First-principles data

- Sr2MgWO6 (space group C2/m): r2SCAN meta-GGA zz component of the Sr electric-field-gradient tensor in its principal axis system -2.17 ×10²¹ V/m², EFG asymmetry (Sr) 0.50, unsigned quadrupole coupling constant (QCC) of Sr 16.0 MHz, highest Sr NQR frequency 2.62 MHz, zz component of the Mg electric-field-gradient tensor in its principal axis system 0.105 ×10²¹ V/m², EFG asymmetry (Mg) 0.62
- CaIrO3 (space group R-3c): r2SCAN meta-GGA R at λ = 450 nm 33 %, R at λ = 550 nm 27 %, R at λ = 633 nm 24 %, R at λ = 650 nm 23 %
- Ba4MgSi2N6 (space group Fddd), electron transport: HSE06 + spin-orbit coupling maximum S²σ/τ at 300 K 8.4 ×10¹⁰ W/(m K² s), maximum S²σ/τ at 600 K 20 ×10¹⁰ W/(m K² s), maximum S²σ/τ at 900 K 29 ×10¹⁰ W/(m K² s)
- CoAlW2O8 (space group P-1): r2SCAN+U and HSE06 frequency of the highest polar LO mode 900 cm^-1